{"formula": "CsF5 (cesium fluoride)", "sg": "I4/mmm", "xc": "DFT (r2SCAN)", "density [g/cm³]": 3.66, "energy above competing phases [meV/atom]": 15, "cohesive energy [eV/atom]": 1.90}